Simulation summary

We ran DFT (r2SCAN) on the (10-14) surface plane of hexagonal Rh3HfGe2 (space group P6_3/mmc) and found that its γ_surf is 1.7 J m⁻².
When tetragonal Nd2O2Te(103) deposited on cubic AlAs(110) is calculated with r²SCAN+rVV10 with HSE06 band edges (remark: 4f levels left out), the band offset VBM(Nd2O2Te) − VBM(AlAs) is 0.134 eV and the band offset CBM(Nd2O2Te) − CBM(AlAs) is 0.327 eV.
We ran DFT (r2SCAN) on an O–Sb defect pair (O_i–Sb_Si) in Si and found that its Eb (Sb_Si^{+} + O_i^{0} ⇌ (Sb_Si–O_i)^{+}, isolated defects minus complex) is -0.03 eV.
When SrLaPt2Ge6 (space group Amm2) is calculated with hybrid DFT (HSE06), the ΔEf is -0.8 eV per atom.
We ran DFT (r2SCAN) on cubic HgTm (space group Pm-3m) and found that its single-axis rms displacement u_rms (Tm, 0 K) is 0.037 angstrom and its single-axis rms displacement u_rms (Hg, 0 K) is 0.041 angstrom.
We ran DFT (r2SCAN) on PbCu4(SeO3)4Br2 (space group C2/c) and found that its E_hull is 0.0 meV atom⁻¹, its cohesive energy per atom is 3.67 eV per atom, its ρ_calc is 5.01 g/cc and its formation energy with SOC is -0.817 eV per atom.
We ran r²SCAN+U on orthorhombic VSO4 (space group Cmcm) and found that its rigidity modulus is 48 GPa and its E-modulus is 121 GPa.
We ran DFT (r2SCAN) on Sc2Zr3Ge4 (space group P21/c) and found that its density of states at the Fermi energy is 0.59 per eV per atom.
We ran DFT (r2SCAN) on hexagonal AuCaP (space group P6_3/mmc) and found that its net magnetization is 0.0 Bohr magnetons per atom.
We ran r²SCAN with HSE06 band edges on the interface between TaB2 and α-Ga2O3(0001) (remark: this method failed its lab check) and found that its electron barrier height is 0.64 eV and its hole barrier height is 3.98 eV.
We ran DFT (r2SCAN) on LaYAu4 (space group C2/m) and found that its elastic stiffness constant C44 is 36.4 GPa, its elastic stiffness constant C55 is 28.0 GPa, its elastic stiffness constant C66 is 35.8 GPa, its elastic stiffness constant C15 is 19.7 GPa, its elastic stiffness constant C25 is -18.4 GPa and its elastic stiffness constant C35 is -7.5 GPa.
When RbAuCl4 (space group C2/c) is calculated with r²SCAN+rVV10, the linear pressure coefficient of Eg is -86.1 meV/GPa, the theoretical band-gap deformation potential dE_g/d ln V is 1.32 eV, the theoretical aV (lowest direct gap) is 1.22 eV and the bulk modulus is 15.3 GPa.
We ran DFT (r2SCAN) on tetragonal Sn3Pd4Ba2As (space group P-4m2) and found that its ⟨V_Bader⟩(Ba) is 25.9 Å^3, its ⟨V_Bader⟩(Pd) is 23.1 Å^3, its ⟨V_Bader⟩(Sn) is 23.8 Å^3 and its ⟨V_Bader⟩(As) is 23.3 Å^3.
When hexagonal SnRhEr (space group P-62m) is calculated with DFT (r2SCAN), the maximum phonon wavenumber is 200 1/cm, the arithmetic mean of the phonon frequencies is 117 1/cm, the θD (from mean phonon frequency) is 224 K, the maximum phonon gap width Δω_max is 7 1/cm, the ZPE is 21.7 meV atom⁻¹ and the mass-specific isochoric heat capacity at 298 K is 0.187 kJ/(kg K).
We ran derived from HSE06 and from an estimate of the branch point (r²SCAN+rVV10) on monoclinic ordered GeTe0.75Se0.25 (space group P2/c) and found that its shifted branch-point energy relative to the conduction band minimum is -0.95 eV.
We ran r²SCAN+rVV10 on orthorhombic In2La5Se2 (space group Cmce) and found that its average La Bader charge is 1.22 e, its average In Bader charge is -1.52 e and its average Se Bader charge is -1.53 e.
When a Mg-on-Cu antisite in orthorhombic VMgCuO4 (space group Cmcm) (in the growth that favours it most) is calculated with r²SCAN with HSE06 band edges (remark: further charges may be stable), the formation energy for EF in the middle of the band gap is 1.08 eV.
When tetragonal CoNi2Ge (space group I4/mmm) is calculated with DFT (r2SCAN), the ⟨V_Bader⟩(Ni) is 10.7 Å^3, the ⟨V_Bader⟩(Co) is 10.7 Å^3 and the ⟨V_Bader⟩(Ge) is 12.8 Å^3.
When orthorhombic TbPmS3 (space group Pnma) is calculated with DFT (r2SCAN) (remark: 4f levels left out), the E_hull is 0.0 meV atom⁻¹ and the ρ_calc is 5.88 g/cc.
When monoclinic ordered GeS1.5Se0.5 (space group Pm) is calculated with HSE06+D3(BJ), the theoretical bandgap energy is 0.9 eV.
We ran DFT (r2SCAN) on orthorhombic Cr5LiAs6 (space group Pnnm) and found that its highest magnetic moment on any atom is 2.82 μB, its magnetisation μ0M is 0.00 T, its magnitude of the spin polarization at the Fermi level is 0.00 % and its energy change from FM to the most stable non-FM ordering is -8 meV per magnetic atom.
When tetragonal MgCu2GeTe4 (space group I-42m) (temperature: 600, bands: hse06, carriers: electrons, doping: 19) is calculated with perturbation theory (r²SCAN), the high-frequency dielectric constant used as input to AMSET is 12.6.
When Cu2MgSnSe4 (space group P-42m) is calculated with DFT (r2SCAN), the single-axis rms displacement u_rms (Cu, 0 K) is 0.055 angstrom, the single-axis rms displacement u_rms (Mg, 0 K) is 0.061 angstrom, the single-axis rms displacement u_rms (Sn, 0 K) is 0.039 angstrom and the single-axis rms displacement u_rms (Se, 0 K) is 0.044 angstrom.
When monoclinic WPbCa2O6 (space group C2/m) is calculated with r²SCAN+rVV10 (remark: doubtful: the cell and its end members may not have kept one structure), the energy of mixing ΔE_mix (reference states: Ca3WO6 and Pb3WO6, both in space group C2/m) is 65.72 meV atom⁻¹.
We ran DFT (r2SCAN) on Na2SiO3 (space group Cmc21) and found that its hole effective mass along the c axis is 3.9 m_0, its mh* (∥ b) is 4.1 m_0 and its a-axis hole effective mass is 5.4 m_0.
When Na2CuCl4 (space group C2/m) is calculated with DFT (r2SCAN), the V/N is 24 Å³/atom.
We ran DFT (PBEsol) on orthorhombic ordered Mg0.25Cd0.25Zn0.5Te (space group Amm2) and found that its lowest zone-center optical phonon frequency (negative if imaginary) is 34.06 1/cm.
We ran DFT (r2SCAN) on cubic BiInPd (space group F-43m) and found that its reflectivity at 450 nm is 58 %, its reflectivity at 550 nm is 67 %, its reflectivity at 633 nm is 67 % and its reflectivity at 650 nm is 67 %.
We ran DFT (r2SCAN) on tetragonal GaIrMg (space group I4mm) (-1% biaxial strain in the (001) plane) and found that its cell length a is 3.132 angstrom, its cell length c is 9.192 angstrom, its ρ_calc is 10.54 g/cc, its ⟨dNN⟩ is 2.620 angstrom, its minimum first-shell coordination distance d_min of Ga is 2.566 angstrom and its strain component in the direction normal to (001) is 1.316 %.
When the (010) surface of Pb3SeTe2 (space group C2/c) (20.2 Å film) is calculated with DFT (LDA), the CBM depth below vacuum is 4.4 eV.
When triclinic Pa9SrO20 (space group P-1) is calculated with DFT (r2SCAN), the net magnetization is 0.2 Bohr magnetons per atom.
When the (211) surface plane of β-W is calculated with DFT (r2SCAN), the WF is 4.5 eV. When W (Im-3m) is measured, the work function is 4.5 eV ((211) face, photoelectric).